{"formula": "lead mercury oxide (PbHgO3)", "sg": "R-3c", "xc": "DFT-r2SCAN", "modulus of rigidity (G) [GPa]": 50, "Young's modulus (Y) [GPa]": 134}
{"formula": "SnSiO4", "sg": "Cmmm", "case": "-3% biaxial strain in the (001) plane", "xc": "DFT-r2SCAN", "strain-induced change in total energy [meV atom⁻¹]": 28.44, "avg. in-plane stress (+ = tension) [GPa]": -15.64}
{"formula": "lithium strontium ruthenium oxide (LiSr3RuO6)", "sg": "R-3c", "case": "(10-11) surface plane, terminated by half a layer of LiSr, with O beneath", "xc": "DFT-r2SCAN", "height of occupied surface states above the valence-band maximum (VBM) [eV]": 0.39, "azimuthally averaged tensile surface stress [N/m]": -1.4}
{"formula": "Nb2IrZn intermetallic", "sg": "Pmmm", "xc": "DFT-r2SCAN", "g(E_F) [per eV per atom]": 0.55}
{"formula": "Rb2TaI2Br4", "sg": "Fmmm", "xc": "r2SCAN+rVV10 shifted to the HSE06 gap", "long-wavelength refractive index": 2.01, "high-frequency dielectric constant": 4.05, "refractive index at 589 nm": 2.12, "long-wavelength birefringence": 0.094, "optical birefringence at 589 nm": 0.128, "direct absorption onset at α = 1 μm⁻¹ [eV]": 1.63}
{"formula": "N2S3O2", "sg": "C2/c", "xc": "r2SCAN+rVV10", "hole effective mass at 14 degrees from the crystallographic a direction [m_e]": 1.0, "b-axis hole mass m_h,b [m_e]": 2.5, "hole effective mass at 14° from the normal to the ab plane [m_e]": 2.8}
{"formula": "barium calcium bromide (BaCaBr4)", "sg": "P2/c", "xc": "DFT-HSE06", "calculated energy band gap [eV]": 5.74}
{"formula": "mercury zinc oxide (HgZnO2)", "sg": "R-3m", "case": "hole transport", "xc": "r2SCAN+SOC", "remark": "The undoped crystal's own electrons and holes change the coefficient by 10 μV/K or more up to 10¹⁸ per cm³ at 900 K, and the second set's often at heavier doping and lower temperature too. Those values hang on the gap, and on giving electrons and holes the same relaxation time. r2SCAN usually makes a gap too narrow. HSE06 gives these bands a gap of 2.28 eV", "thermoelectric power (TEP) at 900 K with doping of 1e+18 per cubic centimetre [uV/K]": 656, "thermoelectric power (TEP) at 900 K with doping of 1e+19 per cubic centimetre [uV/K]": 653, "thermoelectric power (TEP) at 900 K with doping of 1e+20 per cubic centimetre [uV/K]": 457, "thermoelectric power (TEP) at 900 K with doping of 1e+21 per cubic centimetre [uV/K]": 259}
{"formula": "MoAg2 intermetallic", "sg": "Immm", "xc": "SevenNet-0 (machine-learned potential)", "incompressibility [GPa]": 134}
{"formula": "NaIn(IO3)4", "sg": "P21/c", "xc": "r2SCAN+rVV10", "elastic constant C46 [GPa]": -0.4}
{"formula": "Ni2CuAuZn4", "sg": "R-3m", "xc": "DFT-r2SCAN", "bulk resistivity times mean free path along the axis where the product is largest [×10⁻¹⁶ Ω m²]": 10.5}
{"formula": "LaNiCu2 intermetallic", "sg": "R3m", "xc": "DFT-PBEsol", "formation energy from the elements [eV atom⁻¹]": -0.18}
{"formula": "hexagonal BaAgSb (0001)/cubic InP (111)B stack", "xc": "r2SCAN+rVV10", "work per unit area to separate the interface into two free surfaces [J/m²]": 1.27, "shortest interatomic distance across the interface [angstrom]": 2.85, "interface dipole potential [eV]": -2.94}
{"formula": "zirconium vanadium fluoride (ZrVF6)", "sg": "Fm-3m", "xc": "r2SCAN+U", "electric field gradient V_zz at Zr [×10²¹ V/m²]": -0.018, "EFG asymmetry (Zr)": 0.00, "Zr NQCC (absolute value) [MHz]": 0.078, "highest Zr NQR frequency [MHz]": 0.024, "electric field gradient V_zz at V [×10²¹ V/m²]": 0.017, "EFG asymmetry (V)": 0.00}
{"formula": "sodium scandium rhodium oxide (Na2Sc2RhO6)", "sg": "C2/m", "xc": "DFT-r2SCAN", "energy separation to the next valence band of the same spin [eV]": 0.18}
{"formula": "sodium silver chromium bromide (NaAg2CrBr6)", "sg": "R3", "xc": "r2SCAN+U+rVV10 shifted to the HSE06 gap", "refractive index for 589 nm light polarised normal to the c axis": 2.28, "refractive index along the c axis at 589 nm": 2.25}